Simulation summary

Measurements on Co0.75Se (alloy) find a formation enthalpy of -54.5 kJ/mol (298.15 K, recalculated from high-temperature measurements). DFT (r2SCAN) gives Co3Se4 [P-31m] a formation energy from the elements of -0.30 eV/atom.